Formula  Symmetry  System  Functional  Remark  Result
NiZn4P7  P1  middle pair  HSE  -  calculated largest gap near E_F 0.769 eV; calculated energy gap between occupied and unoccupied states 0.769 eV
Ga3Nd5  I4/mcm  -  r²SCAN  -  volume 28 Å3/atom
Ba2Ga6O11  Pnnm  O vacancy, site 8h at 0.18 0.55 0.16, in the growth that favours it most  r²SCAN with HSE06 band edges  further charges may be stable  formation energy E_f of the defect with charge +2 for a Fermi level at the top of the valence band -4.46 eV; formation energy E_f of the defect with charge +1 for a Fermi level at the top of the valence band -1.61 eV; formation energy E_f of the defect with charge 0 for a Fermi level at the top of the valence band 1.07 eV
ZnFeTa  R-3m  -  r²SCAN  -  Fe-site V_zz -3.74 ×10²¹ V/m²; asymmetry parameter η of the Fe EFG tensor 0.54
Ni2ZrP2  P-3m1  -  r²SCAN  -  volume 14 Å3/atom
Fe4MnTa5  P4/mmm  -  r²SCAN  -  n(Ta 5d) per atom summed over filled states 4.0; normalized first moment of the occupied Ta 5d projected density of states about E_F -2.85 eV; n(Mn 3d) per atom summed over filled states 6.0; normalized first moment of the occupied Mn 3d projected density of states about E_F -1.99 eV; n(Fe 3d) per atom summed over filled states 6.8; normalized first moment of the occupied Fe 3d projected density of states about E_F -2.19 eV
ordered CdTe0.8S0.2  R3m  T/K = 300  r²SCAN+rVV10  -  cubic-to-harmonic force ratio in percent at classical thermal displacements 25; 4ph percentage of the scattering rate of heat-carrying modes 35; coherences' conductivity κ_C as a percentage of total lattice thermal conductivity 4
Cu2Pt2Zr  C2/m  -  r²SCAN  -  imaginary part of the dielectric constant due to interband transitions at 3 eV 15; imaginary part of the dielectric constant due to interband transitions at 5 eV 10
spinel Co2MgO4  -  temperature: 300, grain: 2000  r²SCAN  -  lattice contribution to the thermal conductivity at room temperature, maximized over direction (Boltzmann equation, r2SCAN functional) 64.19 W/m-K; directionally averaged lattice thermal conductivity κ_l at room temperature for a monoisotopic composition (Peierls–Boltzmann equation, r2SCAN) 64.95 W/m-K; four-phonon (4ph) share of scattering among the phonons responsible for heat transport at room temperature from the Peierls–Boltzmann equation in r2SCAN 2.1 %; r2SCAN BTE mean free path Λ_50 at 50% thermal conductivity accumulation at room temperature 195.5 nm; κ_lat along the a axis at room temperature from the phonon Boltzmann equation in r2SCAN 64.19 W/m-K; BTE-calculated b-direction phonon thermal conductivity κ_ph at room temperature in r2SCAN 64.19 W/m-K
IrRhCaGe2  I-4m2  -  r²SCAN  -  mean imaginary part of the interband dielectric function from 800 to 2500 nm 19
Ta6AgAu  Pm-3  -  r²SCAN  -  maximum magnetic moment on an individual atom 0.06 μ_B; saturation magnetisation μ_0M_s 0.06 T; Fermi-level spin polarization magnitude 9 %
AuPt4  -  (101) film, thickness ≈ 10 Å, indexed as {531} in the underlying cubic cell, Ni substituted for the outermost Pt  PBEsol+DMFT  -  largest local d moment surviving at long times in the paramagnet 0.775 μ_B; maximum equal-time d-shell moment 1.054 μ_B
AcRbGeO4  P2_1/m  -  r²SCAN  -  E above hull 49 meV per atom; cohesive energy per atom 5.33 eV per atom; volumetric mass density 5.48 g/cm3; spin-orbit-corrected formation energy per atom -2.544 eV per atom
MnZr3  P4/mmm  -  r²SCAN  -  reflectance at 450 nm 54 %; reflectance at 550 nm 53 %; reflectance at 633 nm 61 %; reflectance at 650 nm 62 %
NpAlF6  Fm-3m  -  r²SCAN  -  volume 18 Å3/atom
ordered Mn2RuAl0.5Ga2.5  I4mm  -  r²SCAN  not the ground state  volume 14 Å3/atom
FeBi2Ba3O9  P-3m1  -  r²SCAN+U  -  relative change in magnetic moment per unit volumetric strain, (dM/M)/(dV/V) 0.07; bulk modulus under hydrostatic loading 133 GPa
Ca3Zn2In  Cmmm  -  r²SCAN  -  n(Zn 3d) per atom summed over filled states 10; normalized first moment of the occupied Zn 3d projected density of states about E_F -7.19 eV; n(In 5s) per atom summed over filled states 1.6; normalized first moment of the occupied In 5s projected density of states about E_F -5.26 eV; n(In 5p) per atom summed over filled states 3.3; normalized first moment of the occupied In 5p projected density of states about E_F -1.44 eV
Cu2Mg2Y  P2_1/m  -  r²SCAN  -  ρ × λ (worst axis) 21.2 ×10⁻¹⁶ Ω m²
PtSeTe/hafnium disulfide vdW heterojunction  -  -  r²SCAN+rVV10 with HSE06 band edges  unreliable, as it has next to no gap; this method failed a lab check: barrier for holes  valence band offset ΔE_v (positive if lower in PtSeTe) -1.888 eV
WTiZnBa3O9  P6_3mc  -  r²SCAN  -  root-mean-square displacement of barium along the c axis at 298 K 0.091 Å; root-mean-square displacement of barium perpendicular to the c axis at 298 K 0.084 Å; root-mean-square displacement of zinc along the c axis at 298 K 0.080 Å; root-mean-square displacement of zinc perpendicular to the c axis at 298 K 0.081 Å; root-mean-square displacement of titanium along the c axis at 298 K 0.065 Å; root-mean-square displacement of titanium perpendicular to the c axis at 298 K 0.072 Å
SnRh2Y3  -  (101) film, about 10 Å thick, orientation given in the ordered crystal's axes, with platinum in place of the outermost rhodium  r²SCAN  -  electron work function 3.7 eV
NaMgBi  P4/nmm  -  r²SCAN+rVV10 shifted to the HSE06 gap  -  long-wavelength limit of the optical refractive index n_∞ 3.28; high-frequency dielectric constant 10.8; refractive index n (λ = 589 nm) 3.98; optical anisotropy Δn in the long-wavelength limit 0.143; double refraction for 589 nm light 0.180; photon energy at which the direct absorption coefficient reaches 1 μm⁻¹ 0.89 eV
C16H28Mg3N2O24  P-1  -  r²SCAN+rVV10  -  N-site V_zz -9.01 ×10²¹ V/m²; asymmetry parameter η of the N EFG tensor 0.32; N quadrupolar coupling magnitude 4.45 MHz; highest ν_NQR(N) 3.69 MHz